Q: What does r2SCAN give for Co2Pt [I41/amd]?
A: The calculated band gap with SOC is 0.00 eV.

Q: What does r2SCAN give for Mn<sub>4</sub>Co<sub>8</sub>GeSi<sub>3</sub> [R-3m]?
A: The calculated VBM-to-CBM gap of the insulating spin channel is 1.54 eV.

Task: estimate the r2SCAN result for HfTi<sub>2</sub>N [Cmmm].
Answer: one-dimensional r.m.s. amplitude of vibration of hafnium atoms at 298 K 0.061 Å, one-dimensional r.m.s. amplitude of vibration of titanium atoms at 298 K 0.059 Å and one-dimensional r.m.s. amplitude of vibration of nitrogen atoms at 298 K 0.065 Å

Q: What does r2SCAN give for kieserite (MgSO<sub>4</sub>·H<sub>2</sub>O)?
A: The average on-site IFC (Mg) is 171 N/m, the average on-site IFC (H) is 251 N/m, the average on-site IFC (S) is 1285 N/m and the average on-site IFC (O) is 420 N/m.

Q: What does r2SCAN give for Fr<sub>2</sub>GeTe<sub>3</sub>O<sub>12</sub> [R-3m]?
A: The ΔE<sub>hull</sub> is 0.0 meV per atom, the crystal density is 7.05 g/cm3 and the formation energy with SOC is -1.389 eV per atom.

Task: estimate the r2SCAN shifted to the HSE06 gap+SOC result for SrBi<sub>4</sub>Si<sub>3</sub>O<sub>13</sub> [P6<sub>3</sub>].
Answer: ordinary refractive index at 589 nm 2.16 and index of refraction for c-polarized light (589 nm) 2.09

Q: What does PBEsol+SOC give for Hf<sub>2</sub>NbC<sub>3</sub> [P-3m1]?
A: The T<sub>c</sub> using a Morel–Anderson pseudopotential μ* of 0.10 is 3.1 K and the T<sub>c</sub> using a Morel–Anderson pseudopotential μ* of 0.16 is 0.76 K.

Task: estimate the r2SCAN+U result for double perovskite Ca2MnO6W (300 K).
Answer: median free path of the heat carriers 24 nm, median phonon group velocity (heat-carrying modes) 3.0 km/s and median τ<sub>ph</sub> (heat carriers) 6.5 ps

Q: What does HSE06 give for an interstitial H atom in Ca<sub>4</sub>Si<sub>2</sub>O<sub>7</sub>F<sub>2</sub> [P2<sub>1</sub>/c]?
A: The (+1/-1) CTL above the VBM is 4.25 eV and the (+1/-1) CTL below the CBM is 2.20 eV.

Q: What does LDA give for KRbMg<sub>3</sub>GeP<sub>4</sub> [P2]?
A: The calculated direct gap E<sub>g</sub>,dir is 1.172 eV.

Q: What does PBEsol give for MgIrO<sub>4</sub> [P2/c]?
A: The formation energy per atom is -1.4 eV per atom.

Task: estimate the r2SCAN+U+rVV10 result for Rb<sub>2</sub>InCrI<sub>6</sub> [I4/m].
Answer: shortest Cr–I bond length 2.79 Å, shortest In–I bond length 3.04 Å and shortest Rb–I bond length 3.74 Å

Q: What does r2SCAN give for Sm<sub>5</sub>Tb<sub>3</sub>N<sub>8</sub> [R-3m]?
A: The electron density-of-states effective mass is 0.42 mₑ, the effective density of states in the conduction band at 300 K is 6.7e+18 per cm³, the energy separation to the next conduction band is 0.00 eV, the valence-band hole effective mass is 0.45 mₑ, the hole density-of-states effective mass is 1.1 mₑ and the effective density of states for holes at T = 300 K is 3e+19 per cm³.

Task: estimate the r2SCAN result for HfVCo [Amm2].
Answer: average Bader charge of Hf 1.22 e, average Bader charge of V 0.02 e and average Bader charge of Co -1.24 e

Task: estimate the r2SCAN+rVV10 result for HgBiSb [C2/m].
Answer: V<sub>zz</sub> at the Bi nucleus -8.15 ×10²¹ V/m², Bi quadrupolar asymmetry parameter η<sub>Q</sub> 0.31, magnitude of C<sub>Q</sub>(Bi) 83.1 MHz, frequency of the uppermost Bi NQR line 13.7 MHz, V<sub>zz</sub> at the Sb nucleus 3.59 ×10²¹ V/m² and Sb quadrupolar asymmetry parameter η<sub>Q</sub> 0.09

Task: estimate the r2SCAN result for Ti<sub>4</sub>CN<sub>3</sub> [Pm-3m].
Answer: net magnetic moment μ 0.0 Bohr magnetons per atom

Task: estimate the r2SCAN result for YSc3Fe8 [R3m].
Answer: formation energy per atom -0.1 eV per atom

Task: estimate the r2SCAN+rVV10 result for NdAlBi<sub>2</sub> [P-1].
Answer: crystal density 8.77 g/cm3, E<sub>compound</sub> − E<sub>competing</sub> phases 41 meV per atom and N(E<sub>F</sub>) 0.31 per eV per atom

Q: What does r2SCAN+SOC give for Mg<sub>3</sub>AsP [P2<sub>1</sub>/m]?
A: The valence-band spin splitting Δ<sub>v</sub> is 0.00 meV, the linear spin-splitting coefficient for holes is 0.00 eV Å, the spin splitting Δ<sub>CB</sub> is 0.00 meV and the spin-splitting parameter α of the conduction band is 0.00 eV Å.

Q: What does r2SCAN give for K<sub>2</sub>Na<sub>3</sub>AuO<sub>4</sub> [C2/m]?
A: The formation energy per atom is -1.2 eV per atom.

Q: What does HSE06 give for Sr<sub>6</sub>Ca<sub>2</sub>CuCo<sub>7</sub>O<sub>24</sub> [P1]?
A: The calculated band gap in one spin channel is 1.69 eV.

Task: estimate the r2SCAN+rVV10 result for CaPb<sub>3</sub>Te<sub>4</sub> [R-3m].
Answer: net magnetic moment μ 0.0 Bohr magnetons per atom

Task: estimate the r2SCAN+U and HSE06 result for Bi3MnO7 [Pm].
Answer: second-order elastic constant C<sub>44</sub> 54.5 GPa, second-order elastic constant C<sub>55</sub> 42.8 GPa, second-order elastic constant C<sub>66</sub> 57.0 GPa, second-order elastic constant C<sub>15</sub> -2.5 GPa, second-order elastic constant C<sub>25</sub> -16.2 GPa and second-order elastic constant C<sub>35</sub> -9.8 GPa

Q: What does r2SCAN+rVV10 give for CuGe<sub>2</sub>AsTe [P2<sub>1</sub>/c]?
A: The calculated E<sub>g</sub> is 0.0 eV.